DFT results

Cu1 Sc1 Si1 in Pnma; r²SCAN+rVV10, from the optical spectrum; plasma energy of the free electrons 2.16 eV